Compound  Symmetry  System  Theory  Remark  Result
Al3Mn2V  P4mm, tetragonal  -  r²SCAN  -  d ln μ/d ln V of the magnetic moment μ 1.31; K 95.3 GPa
AlCuHg2S4  I-4, tetragonal  vacancy on the sulfur sublattice (V_S), in the growth limit that most favours this defect  r²SCAN with HSE06 band edges  further charges may be stable  formation energy at the VBM for charge state +2 0.62 eV; formation energy at the VBM for charge state 0 1.55 eV; formation energy at the VBM for charge state -1 3.01 eV; formation energy at the VBM for charge state -2 4.39 eV
As2Ni2Sr  I4/mmm, tetragonal  +1.5% biaxial strain parallel to (100)  HSE06  -  density of states within about 0.2 eV of the Fermi energy 0.366 states/eV per atom; E_strained − E_unstrained 3.959 meV atom⁻¹; mean in-plane normal stress in the tension-positive convention 2.340 GPa
BNbRu  Pmma, orthorhombic  -  r²SCAN  -  rigidity modulus 146 GPa; elastic modulus (E) 375 GPa
Cl6LiNa2Rh  R3, rhombohedral  -  HSE06+BSE  -  first bright exciton energy EX 2.959 eV
AuGeTe  Pmn2_1, orthorhombic  -  r²SCAN+rVV10  -  formation energy -0.02 eV/atom
bixbyite scandium(III) oxide  Ia-3, cubic  interstitial hydrogen (H_i) diffusion, singly positive  r²SCAN  -  migration barrier for 3D diffusion 0.93 eV
AsSe6IF6  P2/c  -  r²SCAN+rVV10  -  effective mass of electrons 1.20 m₀
Cs2K2Mg4Sb3As  I4mm  -  PBEsol  -  effective mass of electrons 0.15 m₀
NbRu2Pd  P4/mmm  -  r²SCAN  -  Nb 4d orbital occupancy per atom 4.0; mean energy of the filled niobium 4d states measured from the Fermi level -2.93 eV; Ru 4d orbital occupancy per atom 7.2; mean energy of the filled ruthenium 4d states measured from the Fermi level -2.53 eV; Pd 4d orbital occupancy per atom 9.0; mean energy of the filled palladium 4d states measured from the Fermi level -3.96 eV
InPPd5  P4/mmm, tetragonal  p-type transport  r²SCAN + SOC  The undoped crystal's own electrons and holes change the coefficient by 10 μV/K or more up to 10²¹ per cm³ at 300 K, up to 10²¹ at 600 K and up to 10²¹ at 900 K, and the second set's often at heavier doping and lower temperature too. Those values, of which some even have their sign reversed, hang on the overlap, and on giving electrons and holes the same relaxation time. r2SCAN can close a real gap  S at carrier concentration 1e+18 cm⁻³ and T = 900 K -4 μV K⁻¹; S at carrier concentration 1e+19 cm⁻³ and T = 900 K -4 μV K⁻¹; S at carrier concentration 1e+20 cm⁻³ and T = 900 K -4 μV K⁻¹; S at carrier concentration 1e+21 cm⁻³ and T = 900 K 1 μV K⁻¹
Sn2La3BiPb2O12  R3  -  r²SCAN  doubtful: it includes the strain energy of another functional's geometry  mixing enthalpy with respect to R3 SnBi2PbO6 and R3 SnLa2PbO6 7.194 meV atom⁻¹
F2GeMn2Te2  P-4m2, tetragonal  -  r²SCAN and PBEsol+U  has imaginary modes  electronic contribution to the dielectric constant 16.1; real part of the refractive index 4.01; birefringence δ 1.170; below-bandgap Fresnel reflectance 0.361; optical polarizability 28.2 Å³ per formula unit; maximum polar LO phonon wavenumber 353 cm^-1
BRh2  Fm-3m, cubic  -  PBEsol  -  total magnetic moment per atom 0.00 Bohr magnetons per atom
Mg4N12P6S  I-43m, cubic  -  r²SCAN  -  mean on-site interatomic force constant (IFC) for Mg 155 N/m; mean on-site interatomic force constant (IFC) for P 795 N/m; mean on-site interatomic force constant (IFC) for N 463 N/m; mean on-site interatomic force constant (IFC) for S 125 N/m
AlHfIr2La  I-4m2, tetragonal  -  r²SCAN  -  principal EFG component Vzz at the Al site 0.32 ×10²¹ V/m²; asymmetry parameter η of the Al EFG tensor 0.00; Al quadrupolar coupling magnitude 1.13 MHz; highest ν_NQR(Al) 0.338 MHz